Q: What does r²SCAN+U give for the (001) face of hausmannite (Mn3O4) (outermost layer a half-occupied layer of Mn, subsurface Mn2O4)?
A: The energy of occupied surface states above the valence band maximum is 0.18 eV and the isotropic part of the surface stress tensor (positive for tension) is 0.9 N/m.